Computed values

compound	symmetry	method	cell volume (Z = 2) [Å³]	volume per atom [Å³]
LuH2Se2Cl	#11	r²SCAN	244.8	20.40